ZrBr in R-3m, no. 166 by r²SCAN+rVV10 -> unit cell volume (hexagonal axes, 12 atoms) 301.1 Å³
CuMg₂₃Cd₇InO₃₂ in P1, no. 1 by r²SCANh -> unit cell volume (64 atoms) 817.9 Å³
CdCa₄O₅ in C2/m, no. 12 by DFT (PBEsol) -> unit cell volume 269.2 Å³, number of atoms in the cell 20
Co₄PdPt₅ in P4/mmm, no. 123 by r2SCAN meta-GGA -> unit cell volume 137.0 Å³, number of formula units Z 1
K₂AuSb in Cmcm, no. 63 by PET-MAD-S 1.6 (machine-learned potential) -> unit cell volume 544.5 Å³, number of formula units Z 4, volume per atom 34.03 Å³
RbLiSnF₆ in P312, no. 149 by DFT (PBEsol) -> unit cell volume 152.4 Å³, number of atoms in the cell 9
YTaO₄ in C2/m, no. 12 by AM05 -> unit cell volume (Z = 4) 363.2 Å³, volume per atom 15.13 Å³
K₂EuI₄ in Pbam, no. 55 by r²SCAN+rVV10 -> unit cell volume (14 atoms) 608.3 Å³
BeO in Fm-3m by DFT (PBEsol) -> unit cell volume (Z = 4) 47.55 Å³
MgGeO₃ ilmenite by DFT (PBE) -> unit cell volume (hexagonal axes, Z = 6) 302.8 Å³, volume per atom 10.09 Å³
Mg3TiSe5 in P21/m by r²SCAN+rVV10 -> unit cell volume (Z = 2) 384.5 Å³
Mg₅Rh₆Te in Cmmm, no. 65 by DFT (PBEsol) -> unit cell volume 356.7 Å³, number of formula units Z 2